DFT results

formula & symmetry & theory & result \\
\hline
Ga2Al3O8 & C2/m & DFT-r2SCAN & volume of the conventional unit cell (Z = 2) 253.3 Å³ \\
monoclinic Cd1 Cu2 Se2 Si1 Te2 & C2, #5 & HISS & volume of the conventional unit cell (Z = 2) 401.7 Å³; volume per atom 25.11 Å³ \\